Simulation summary

AlZn2CsTe4 (space group C222) | r2SCAN | crystal density: 5.05 g/cm³ | decomposition energy (negative if stable): 56 meV per atom | atomisation energy per atom: 2.77 eV atom⁻¹
Mn3HF5 (space group Pmn2_1) | r2SCAN+U (remark: the magnetic order is undecided) | maximum local magnetic moment: 4.09 Bohr magnetons | magnetization: 0.00 T | energy of the lowest non-ferromagnetic order relative to the ferromagnetic state: -22 meV per magnetic atom
Be3Li2K2F10 (space group P2_12_12) | r2SCAN+rVV10 (remark: without LO-TO splitting) | maximum zone-center phonon frequency (no LO-TO splitting): 964 cm^-1
PtGd (space group Pnma) | r2SCAN | computed band gap: 0.0 eV